Calculated properties

compound, space group, theory, result
Na2NpO4, Cmmm, DFT (r2SCAN), conventional cell volume (14 atoms) 222.9 Å³; volume per atom 15.92 Å³
LiSeO3F, C2/m, vdW-DF3-opt2, conventional cell volume 327.5 Å³; number of atoms in the cell 24; volume per atom 13.65 Å³
Pd5As3, C2, r2SCAN+rVV10, conventional cell volume 518.4 Å³; number of formula units Z 4
CdNi, Pnma, SevenNet-0 (machine-learned potential), conventional cell volume (Z = 4) 122.1 Å³
Co3V4Zr2C3, C2/c, DFT (r2SCAN), conventional cell volume (48 atoms) 577.0 Å³; volume per atom 12.02 Å³
Zn2SbTi3O8, R-3m, hybrid DFT (HSE06), "conventional cell volume (hexagonal axes, Z = 3) 480.9 Å³"
C12H11ClN4O, P-1, r2SCAN+rVV10, conventional cell volume 571.9 Å³; number of formula units Z 2
Zr2HfN3, I4/mmm, DFT (PBEsol), conventional cell volume (12 atoms) 139.8 Å³